Simulation summary

With GGA-PBEsol, we obtain for Nb2Mo4Co7 (R3m) a cell volume V (hexagonal axes, Z = 3) of 490.3 Å³.
Calculations on TaLuO$_4$ (I4$_1$/a, tetragonal) with r2SCAN+rVV10 yield a cell volume V of 281.0 Å³ and a number of atoms in the cell of 24.
Calculations on TiZrS$_2$Se$_2$ (Cm, monoclinic) with r2SCAN+D3(BJ) yield a cell volume V of 542.9 Å³, a number of formula units Z of 4 and a volume per atom of 22.62 Å³.
With r²SCAN, we obtain for KDyMo2O8 (Pbcn) a cell volume V (48 atoms) of 742.1 Å³.
With LDA, we obtain for Li (Im$\bar{3}$m, cubic) a cell volume V of 38.05 Å³, a number of atoms in the cell of 2 and a volume per atom of 19.03 Å³.
Calculations on MgZn3SeTe3 (Pmm2) with PET-OMat-S (machine-learned potential) yield a cell volume V (8 atoms) of 232.3 Å³.
Calculations on PdBaO$_3$ (P6$_3$/mmc, hexagonal) with TPSS yield a cell volume V of 149.5 Å³ and a number of formula units Z of 2.
Calculations on zircon-type YAsO$_4$ (I4$_1$/amd, tetragonal) with r²SCAN yield a cell volume V (24 atoms) of 314.6 Å³.
Calculations on Mg2CdZn2S5 (R3m) with GGA-PBEsol yield a cell volume V (hexagonal axes) of 647.4 Å³ and a number of atoms in the cell of 30.
With GGA-PBEsol, we obtain for FeV (Pm$\bar{3}$m, cubic) a cell volume V of 22.87 Å³ and a number of formula units Z of 1.
With MACE-MPA-0 (machine-learned potential), we obtain for PtNi (R$\bar{3}$m, rhombohedral) a cell volume V (hexagonal axes) of 163.5 Å³ and a number of formula units Z of 6.
With GGA-PBEsol, we obtain for Li$_4$C$_2$PN$_3$ (Amm2, orthorhombic) a cell volume V (20 atoms) of 287.3 Å³ and a volume per atom of 14.36 Å³.
With r²SCAN, we obtain for TiVMoIr (F-43m) a cell volume V (16 atoms) of 230.7 Å³.
Calculations on In$_4$Se$_3$ (Pnnm, orthorhombic) with LDA yield a cell volume V of 729.0 Å³ and a number of formula units Z of 4.
Calculations on 2H-CuInO2 (P63/mmc) with WC yield a cell volume V (Z = 2) of 111.1 Å³.
With PET-OMAD-S (machine-learned potential), we obtain for In$_4$NP$_2$As (Pmm2, orthorhombic) a cell volume V (8 atoms) of 185.5 Å³.
Calculations on SnInAuO$_4$ (Pmc2$_1$, orthorhombic) with GGA-PBE yield a cell volume V of 193.6 Å³, a number of formula units Z of 2 and a volume per atom of 13.83 Å³.
Calculations on BeTe (F$\bar{4}$3m, cubic) with LDA yield a cell volume V (Z = 4) of 171.5 Å³.
Calculations on VAg$_2$CuTe$_4$ (P$\bar{4}$2m, tetragonal) with LDA yield a cell volume V (Z = 1) of 215.6 Å³ and a volume per atom of 26.95 Å³.
Calculations on ZrCo5 (F-43m) with LDA yield a cell volume V (Z = 4) of 280.3 Å³.
Calculations on Ti3AlN (Pm-3m) with GGA-PBE yield a cell volume V (5 atoms) of 70.70 Å³.
With rVV10, we obtain for Hf3Se4Te2 (P3m1) a cell volume V (9 atoms) of 248.4 Å³.
Calculations on SnFr$_2$H$_6$ (P$\bar{3}$m1, trigonal) with PET-MAD-S 1.6+D3(BJ) (machine-learned potential) yield a cell volume V of 185.8 Å³ and a number of formula units Z of 1.
Calculations on Zr$_2$N (Pnnm, orthorhombic) with TM yield a cell volume V of 96.25 Å³ and a number of atoms in the cell of 6.
With PET-MAD-S 1.6 (machine-learned potential), we obtain for Pt$_4$Pd$_2$Y$_2$Si (C2/m, monoclinic) a cell volume V (18 atoms) of 318.1 Å³.
Calculations on LiOCN (I$\bar{4}$, tetragonal) with r²SCAN yield a cell volume V (Z = 8) of 394.2 Å³ and a volume per atom of 12.32 Å³.
With LDA, we obtain for Mg2CdHgS2Se2 (Pmm2) a cell volume V of 198.1 Å³, a number of formula units Z of 1 and a volume per atom of 24.76 Å³.
With r²SCAN, we obtain for Ru$_4$Cu$_3$NaO$_{12}$ (Im$\bar{3}$, cubic) a cell volume V of 402.0 Å³, a number of formula units Z of 2 and a volume per atom of 10.05 Å³.
With r²SCAN, we obtain for Mg$_2$SeTe (R3m, rhombohedral) a cell volume V (hexagonal axes) of 357.5 Å³ and a number of atoms in the cell of 12.
With r²SCAN, we obtain for rock-salt KBr (Fm-3m) a cell volume V of 285.7 Å³ and a number of atoms in the cell of 8.
Calculations on KMgVF6 (Imma) with PBE+U yield a cell volume V of 569.2 Å³ and a number of atoms in the cell of 36.
With r²SCAN, we obtain for NaBaCO$_3$F (P$\bar{6}$m2, hexagonal) a cell volume V (Z = 1) of 99.82 Å³.